First-principles data

Compound & Symmetry & Method & Result \\
\hline
Y2ZrPt9 & No. 123 & r²SCAN & n(Y 4d) per atom summed over filled states 2.2; normalized first moment of the occupied Y 4d projected density of states about E_F -3.37 eV; n(Zr 4d) per atom summed over filled states 2.9; normalized first moment of the occupied Zr 4d projected density of states about E_F -3.64 eV; n(Pt 5d) per atom summed over filled states 9.0; normalized first moment of the occupied Pt 5d projected density of states about E_F -3.19 eV \\
Ca6In2ON & Fm-3m & r²SCAN & n(In 5s) per atom summed over filled states 1.6; normalized first moment of the occupied In 5s projected density of states about E_F -5.24 eV; n(In 5p) per atom summed over filled states 3.4; normalized first moment of the occupied In 5p projected density of states about E_F -0.90 eV; n(O 2p) per atom summed over filled states 5.4; normalized first moment of the occupied O 2p projected density of states about E_F -4.02 eV \\
Ba3Zn2Ga9 & Immm & r²SCAN & n(Ba 5p) per atom summed over filled states 5.9; normalized first moment of the occupied Ba 5p projected density of states about E_F -13.50 eV; n(Zn 3d) per atom summed over filled states 10; normalized first moment of the occupied Zn 3d projected density of states about E_F -7.53 eV; n(Ga 4s) per atom summed over filled states 1.3; normalized first moment of the occupied Ga 4s projected density of states about E_F -6.08 eV \\
Rb2OsBr4F2 & No. 12 & r2SCAN+rVV10 & n(F 2p) per atom summed over filled states 5.5; band center ε_2p − E_VBM of occupied F states -5.34 eV \\
BaYGa3O7 & No. 35 & r²SCAN & n(Ba 5p) per atom summed over filled states 5.9; band center ε_5p − E_VBM of occupied Ba states -9.89 eV; n(Y 4d) per atom summed over filled states 1.1; band center ε_4d − E_VBM of occupied Y states -2.14 eV; n(Ga 4s) per atom summed over filled states 0.5; band center ε_4s − E_VBM of occupied Ga states -4.99 eV \\
HfCrCo & Imma & r²SCAN & n(Hf 5d) per atom summed over filled states 3.1; normalized first moment of the occupied Hf 5d projected density of states about E_F -2.32 eV; n(Cr 3d) per atom summed over filled states 5.1; normalized first moment of the occupied Cr 3d projected density of states about E_F -2.13 eV; n(Co 3d) per atom summed over filled states 7.9; normalized first moment of the occupied Co 3d projected density of states about E_F -1.88 eV \\
CsHo(SeO4)2 & No. 147 & r²SCAN & n(Cs 5p) per atom summed over filled states 6.0; band center ε_5p − E_VBM of occupied Cs states -5.12 eV; n(Ho 5d) per atom summed over filled states 1.2; band center ε_5d − E_VBM of occupied Ho states -3.09 eV; n(Se 4p) per atom summed over filled states 1.4; band center ε_4p − E_VBM of occupied Se states -5.01 eV \\
AgAuZnGa & F-43m & r²SCAN & n(Ga 4s) per atom summed over filled states 1.5; normalized first moment of the occupied Ga 4s projected density of states about E_F -6.80 eV; n(Ga 4p) per atom summed over filled states 2.9; normalized first moment of the occupied Ga 4p projected density of states about E_F -4.05 eV \\
Dy2Co(SO4)2(TeO3)2 & No. 2 & r2SCAN+U & n(Dy 5d) per atom summed over filled states 1.1; band center ε_5d − E_VBM of occupied Dy states -4.14 eV; n(Co 3d) per atom summed over filled states 7.2; band center ε_3d − E_VBM of occupied Co states -2.26 eV; n(Te 5s) per atom summed over filled states 1.3; band center ε_5s − E_VBM of occupied Te states -8.32 eV \\
Sr10Cu5WMo4O30 & No. 12 & r2SCAN+U & n(O 2p) per atom summed over filled states 5.1; band center ε_2p − E_VBM of occupied O states -2.48 eV \\
LiSb3O4Br2 & Amm2 & r²SCAN & n(Br 4p) per atom summed over filled states 5.5; band center ε_4p − E_VBM of occupied Br states -1.92 eV \\
Sc6SnTe5 & No. 12 & r2SCAN+rVV10 & n(Te 5s) per atom summed over filled states 1.7; normalized first moment of the occupied Te 5s projected density of states about E_F -12.83 eV; n(Te 5p) per atom summed over filled states 4.7; normalized first moment of the occupied Te 5p projected density of states about E_F -4.50 eV \\
NaAgSe & Pnma & r²SCAN & n(Ag 4d) per atom summed over filled states 9.9; band center ε_4d − E_VBM of occupied Ag states -3.83 eV; n(Se 4p) per atom summed over filled states 5.1; band center ε_4p − E_VBM of occupied Se states -2.46 eV \\
Ti4VGa5 & P4/mmm & r²SCAN & n(Ga 4p) per atom summed over filled states 2.4; normalized first moment of the occupied Ga 4p projected density of states about E_F -3.38 eV \\
Zr2Si & No. 189 & r²SCAN & n(Zr 4d) per atom summed over filled states 3.1; normalized first moment of the occupied Zr 4d projected density of states about E_F -1.50 eV; n(Si 3p) per atom summed over filled states 3.1; normalized first moment of the occupied Si 3p projected density of states about E_F -2.53 eV \\
Y2Ir9B6 & No. 191 & r²SCAN & n(Y 4d) per atom summed over filled states 1.8; normalized first moment of the occupied Y 4d projected density of states about E_F -3.16 eV; n(Ir 5d) per atom summed over filled states 7.8; normalized first moment of the occupied Ir 5d projected density of states about E_F -3.63 eV; n(B 2p) per atom summed over filled states 2.6; normalized first moment of the occupied B 2p projected density of states about E_F -5.21 eV \\
Y2ScRhAl3Si2 & No. 38 & r²SCAN & n(Al 3p) per atom summed over filled states 2.2; normalized first moment of the occupied Al 3p projected density of states about E_F -3.60 eV; n(Si 3p) per atom summed over filled states 3.1; normalized first moment of the occupied Si 3p projected density of states about E_F -3.12 eV \\
LuNiSn & No. 62 & r²SCAN & n(Lu 5d) per atom summed over filled states 2.2; normalized first moment of the occupied Lu 5d projected density of states about E_F -2.67 eV; n(Lu 4f) per atom summed over filled states 14; normalized first moment of the occupied Lu 4f projected density of states about E_F -5.06 eV; n(Ni 3d) per atom summed over filled states 8.9; normalized first moment of the occupied Ni 3d projected density of states about E_F -1.82 eV \\
Sc7Si2Te2 & No. 44 & r²SCAN & n(Te 5p) per atom summed over filled states 4.6; normalized first moment of the occupied Te 5p projected density of states about E_F -4.39 eV \\
Ti9Co2Ru18B8 & No. 127 & r²SCAN & n(Ti 3d) per atom summed over filled states 2.7; normalized first moment of the occupied Ti 3d projected density of states about E_F -2.21 eV; n(Co 3d) per atom summed over filled states 7.5; normalized first moment of the occupied Co 3d projected density of states about E_F -3.27 eV; n(Ru 4d) per atom summed over filled states 7.3; normalized first moment of the occupied Ru 4d projected density of states about E_F -2.87 eV \\
Ca12MgPd5 & No. 71 & r²SCAN & n(Pd 4d) per atom summed over filled states 9.7; normalized first moment of the occupied Pd 4d projected density of states about E_F -2.91 eV \\
Ag4AuIn & No. 12 & r²SCAN & n(Ag 4d) per atom summed over filled states 9.8; normalized first moment of the occupied Ag 4d projected density of states about E_F -4.97 eV; n(Au 5d) per atom summed over filled states 9.7; normalized first moment of the occupied Au 5d projected density of states about E_F -4.56 eV; n(In 5s) per atom summed over filled states 1.4; normalized first moment of the occupied In 5s projected density of states about E_F -6.07 eV \\
MnPd12Ag3 & P4/mmm & r²SCAN & n(Mn 3d) per atom summed over filled states 5.4; normalized first moment of the occupied Mn 3d projected density of states about E_F -2.88 eV; n(Pd 4d) per atom summed over filled states 9.4; normalized first moment of the occupied Pd 4d projected density of states about E_F -2.39 eV; n(Ag 4d) per atom summed over filled states 9.8; normalized first moment of the occupied Ag 4d projected density of states about E_F -4.29 eV \\
Rb3TeF7 & No. 127 & r²SCAN & n(F 2p) per atom summed over filled states 5.7; band center ε_2p − E_VBM of occupied F states -3.45 eV \\